Formula & Symmetry & Functional & Remark & Magnetic moment per formula unit [μB] \\
\hline
PdRu2CoGe4 & Pm & DFT (r2SCAN) & another spin order may be lower & 0.52 \\
Zr2Th & P6/mmm & r2SCAN+rVV10 & - & 0.00 \\
Al3Pd2O7 & P3 & DFT (r2SCAN) & - & 0.00 \\
CuNi4CoMo2 & P4/mmm & DFT (PBEsol) & another spin order may be lower & 3.08 \\
GaPdY & Pnma & DFT (r2SCAN) & - & 0.00 \\
TiO & Pm-3m & r2SCAN+U & - & 0.2 \\
SnGeO4 & Cmmm & r2SCAN+rVV10 & - & 0.00 \\
LiDy4ReCd2 & R-3m & DFT (PBEsol) & another spin order may be lower & 19.43 \\
Ta7Ba8O24 & P-3m1 & DFT (r2SCAN) & - & 0.00 \\
Tc4Mo4Zr & I4/mmm & DFT (r2SCAN) & - & 0.00 \\
Cs(PF6)Ar2 & Fm-3m & r2SCAN0 & - & 0.00 \\
VMnB2 & Cc & DFT (r2SCAN) & - & 1.94 \\
W5TaLa36O72 & P-1 & DFT (r2SCAN) & the magnetic order is undecided & 0.86 \\
Al7Hf6 & R-3m & DFT (r2SCAN) & - & 0.00 \\
anti-Th3P4-type Bi3Tb4 & - & r2SCAN+rVV10 & 4f moments left out & 2.69 \\
WRu2O6 & Pmn21 & r2SCAN+U & - & 0.00 \\
Zr3Y2Ge4 & Pnma & DFT (LDA) & - & 0.00 \\
Al5Ti2Sc & P4/mmm & DFT (PBEsol) & - & 0.00 \\
BeLi18Cl20 & P-42m & DFT (r2SCAN) & - & 0.00 \\
GaNiFe & P3m1 & DFT (r2SCAN) & - & 2.96 \\
Pt6Ti2B & Fm-3m & AM05 & - & 0.00 \\
Ti3P-type Ta3Si & - & DFT (r2SCAN) & - & 0.00 \\
NiBaGe & Pnma & DFT (PBE) & - & 0.00 \\
SnZnSbP & Cc & r2SCAN+rVV10 & - & 0.00 \\